DFT (r2SCAN) predicts that Ba3Cr2S6 (space group R-3c) has a vibrational free energy (50 K) of 33 meV/atom, a vibrational free energy (100 K) of 30 meV/atom, a vibrational free energy (200 K) of 12 meV/atom, a vibrational free energy (298 K) of -17 meV/atom, a vibrational free energy (600 K) of -147 meV/atom and a vibrational free energy (1000 K) of -379 meV/atom.
DFT (r2SCAN) predicts that LaAgO3 (space group Pbcm) has a vibrational free energy (50 K) of 56 meV/atom, a vibrational free energy (100 K) of 54 meV/atom, a vibrational free energy (200 K) of 42 meV/atom, a vibrational free energy (298 K) of 22 meV/atom, a vibrational free energy (600 K) of -77 meV/atom and a vibrational free energy (1000 K) of -264 meV/atom.
DFT (r2SCAN) predicts that ZnCaGeO4 (space group Cmcm) has a vibrational free energy (50 K) of 67 meV/atom, a vibrational free energy (100 K) of 65 meV/atom, a vibrational free energy (200 K) of 56 meV/atom, a vibrational free energy (298 K) of 39 meV/atom, a vibrational free energy (600 K) of -49 meV/atom and a vibrational free energy (1000 K) of -220 meV/atom.
r2SCAN+rVV10 predicts that CsAuS (space group Cmcm) has a vibrational free energy (50 K) of 21 meV/atom, a vibrational free energy (100 K) of 11 meV/atom, a vibrational free energy (200 K) of -21 meV/atom, a vibrational free energy (298 K) of -65 meV/atom, a vibrational free energy (600 K) of -243 meV/atom and a vibrational free energy (1000 K) of -538 meV/atom.